Computed values

formula  symmetry  experiment  functional  calculated band gap [eV]
Sr3Au2Ge2  C2/m  -  hybrid DFT (HSE06)  0.00
Cd$_{3}$STe$_{2}$  P3m1  -  hybrid DFT (HSE06)  0.97
WTi$_{2}$S$_{2}$Se$_{4}$  P3m1  -  HSE06+D3(BJ)  0.27
aluminum nitride (AlN)  P4$_{2}$/mnm  AlN (P63mc): band gap 6.23 eV (300 K)  DD-RSH-CAM  6.03